Sc3InN4 in Pm-3m was studied in LDA, where its unit cell volume equals 90.36 Å³ and its number of formula units Z equals 1. Within r2SCAN, BaAu2In2 in Pnma is found to have a conventional cell volume (20 atoms) of 525.0 Å³ and a volume per atom of 26.25 Å³. Lu3Th in Pm-3m was studied in r2SCAN, where its cell volume V (4 atoms) equals 119.8 Å³. Within PBEsol, Ag3GaP2O8 in C2/m is found to have a volume of the unit cell of 329.7 Å³, a number of formula units Z of 2 and a volume per atom of 11.77 Å³. Within r²SCAN+rVV10, YAg(IO3)4 in Cc is found to have a unit cell volume of 2147 Å³ and a number of atoms in the cell of 144. Mg7In in P-6m2 was studied in PBEsol, where its cell volume V (Z = 1) equals 178.8 Å³ and its volume per atom equals 22.35 Å³. defect chalcopyrite mercury gallium telluride in I-4 was studied in PBEsol, where its unit cell volume equals 438.0 Å³ and its number of formula units Z equals 2. Ca3ZrOsO7 in I4mm was studied in PBEsol, where its cell volume V equals 313.1 Å³ and its number of formula units Z equals 2. KOs2B2 in I4/mmm was studied in r2SCAN, where its unit cell volume equals 185.4 Å³, its number of atoms in the cell equals 10 and its volume per atom equals 18.54 Å³. ZrW2O8 (zirconium tungstate) in P213 was studied in HSE06+D3 (remark: D3 may have made this false), where its unit-cell volume equals 765.2 Å³ and its number of formula units Z equals 4. Within HSE06, Zr4CoNi in I422 is found to have a unit cell volume of 218.3 Å³ and a number of formula units Z of 2. Within PET-OMat-S (machine-learned potential), AlSb in F-43m is found to have a unit cell volume (8 atoms) of 241.8 Å³ and a volume per atom of 30.23 Å³.